Computed values

With r²SCAN+rVV10, we obtain for P4/mmm NbIr(110) on Fm-3m TiC(100), fit 2 an ideal work of separation of 3.59 J m-2, a minimum distance across the interface d$_{min}$ of 2.10 Å and a Φ(NbIr) − Φ(TiC) of -0.136 eV. Calculations on a Zr(0001)/V(110) junction, fit 3 with r²SCAN+rVV10 yield an ideal work of separation of 4.17 J m-2, a minimum distance across the interface d$_{min}$ of 2.61 Å and a Φ(Zr) − Φ(V) of -0.642 eV. With r²SCAN+rVV10, we obtain for a Re(0001)/Bi$_{2}$OS$_{2}$(001) junction (remark: this method failed a lab check: work of separation) an ideal work of separation of 2.38 J m-2. With r²SCAN+rVV10, we obtain for R-3m Bi2Te3(0001) on P63/mmc K3As(0001), fit 2 an ideal work of separation of 0.434 J m-2, a minimum distance across the interface d$_{min}$ of 3.39 Å and an interfacial dipole shift of 2.04 eV. Calculations on Pnnm FeSe2(010) on R-3c ZnCO3(10-14) with r²SCAN+rVV10 yield an ideal work of separation of 0.96 J m-2, a minimum distance across the interface d$_{min}$ of 2.06 Å and an interfacial dipole shift of 0.01 eV. Calculations on a PtCoO$_{2}$(0001)/Ta$_{2}$O$_{5}$(100) junction with r²SCAN+rVV10 (remark: this method failed a lab check: work of separation) yield an ideal work of separation of 2.72 J m-2. Calculations on an Ir(110)/YCuS$_{2}$(001) junction with r²SCAN+rVV10 (remark: this method failed a lab check: work of separation) yield an ideal work of separation of 1.96 J m-2. Calculations on a MgF$_{2}$(110)/hexagonal BN(0001) junction with r²SCAN+rVV10 yield an ideal work of separation of 0.26 J m-2, a minimum distance across the interface d$_{min}$ of 2.69 Å and an interfacial dipole shift of -0.09 eV. Calculations on a HfGe$_{2}$(001)/BaO$_{2}$H$_{2}$(10$\bar{1}$) junction with r²SCAN+rVV10 (remark: this method failed a lab check: work of separation) yield an ideal work of separation of 1.06 J m-2. Calculations on a TbPO$_{4}$(110)/Li$_{2}$PdO$_{2}$(011) junction with r²SCAN+rVV10 yield an ideal work of separation of 0.59 J m-2, a minimum distance across the interface d$_{min}$ of 2.05 Å and an interfacial dipole shift of 1.42 eV. With r²SCAN+rVV10, we obtain for a ZrTe$_{3}$(001)/CaAg(001) junction an ideal work of separation of 1.60 J m-2, a minimum distance across the interface d$_{min}$ of 2.87 Å and a Φ(ZrTe$_{3}$) − Φ(CaAg) of 1.69 eV. Calculations on a Pd$_{3}$Te$_{2}$(010)/TaSi$_{2}$(10$\bar{1}$0) junction with r²SCAN+rVV10 yield an ideal work of separation of 2.93 J m-2, a minimum distance across the interface d$_{min}$ of 2.31 Å and a Φ(Pd$_{3}$Te$_{2}$) − Φ(TaSi$_{2}$) of 0.90 eV. Calculations on a Ge(111)/cubic ZrO$_{2}$(111) junction with r²SCAN+rVV10 yield an ideal work of separation of 0.768 J m-2, a minimum distance across the interface d$_{min}$ of 1.92 Å and an interfacial dipole shift of 1.04 eV. Calculations on Pnma CaH2(001) on R-3 CrI3(0001) with r²SCAN+rVV10 yield an ideal work of separation of 0.32 J m-2, a minimum distance across the interface d$_{min}$ of 3.19 Å and an interfacial dipole shift of -0.16 eV. With r²SCAN+rVV10, we obtain for a Nb$_{3}$Au(111)/Ge$_{2}$Sb$_{2}$Te$_{5}$(0001) junction (remark: this method failed a lab check: work of separation) an ideal work of separation of 2.72 J m-2. With r²SCAN+rVV10, we obtain for a PtAs$_{2}$(100)/AgCoO$_{2}$(10$\bar{1}$0) junction an ideal work of separation of 0.922 J m-2, a minimum distance across the interface d$_{min}$ of 1.77 Å and an interfacial dipole shift of 0.239 eV. With r²SCAN+rVV10, we obtain for C2/m Lu2Si2O7(110) on P63/mmc LaSeF(10-10) an ideal work of separation of 0.87 J m-2, a minimum distance across the interface d$_{min}$ of 2.09 Å and an interfacial dipole shift of 0.42 eV. Calculations on an AuSn$_{4}$(110)/Na$_{2}$S(110) junction with r²SCAN+rVV10 (remark: this method failed a lab check: work of separation) yield an ideal work of separation of 0.57 J m-2. Calculations on a WP$_{2}$(021)/La$_{2}$Pd$_{2}$O$_{5}$(111) junction with r²SCAN+rVV10 (remark: this method failed a lab check: work of separation) yield an ideal work of separation of 2.28 J m-2. Calculations on a HfH$_{2}$(101)/Na$_{2}$Te(111) junction with r²SCAN+rVV10 (remark: this method failed a lab check: work of separation) yield an ideal work of separation of 0.39 J m-2. With r²SCAN+rVV10, we obtain for I4/mcm CuAl2(110) on C2/c Nb2O5(100) (remark: this method failed a lab check: work of separation) an ideal work of separation of 2.06 J m-2. Calculations on a TiAl$_{3}$(112)/SrO(100) junction with r²SCAN+rVV10 (remark: this method failed a lab check: work of separation) yield an ideal work of separation of 1.13 J m-2. With r²SCAN+rVV10, we obtain for Pmmn Cu3Sn(100) on R-3m PdCoO2(0001) an ideal work of separation of 4.40 J m-2, a minimum distance across the interface d$_{min}$ of 2.58 Å and a Φ(Cu$_{3}$Sn) − Φ(PdCoO$_{2}$) of 0.20 eV. Calculations on Pmc21 InGaN2(110) [wurtzite (10-10)] on P21 Te2O5(001) with r²SCAN+rVV10 yield an ideal work of separation of 1.18 J m-2, a minimum distance across the interface d$_{min}$ of 1.91 Å and an interfacial dipole shift of -1.08 eV.